When cubic CsK2Sb is calculated with the Wannier-Mott model (on r2SCAN's masses and permittivity), the Wannier exciton Bohr radius aX is 24.1 Å and the exciton binding energy Eb (Wannier–Mott model) is 0.049 eV. When LiSrAs (space group Pnma, orthorhombic) is calculated with the Wannier-Mott model (on r2SCAN's masses and permittivity), the Wannier exciton Bohr radius aX is 20.8 Å and the exciton binding energy Eb (Wannier–Mott model) is 0.045 eV.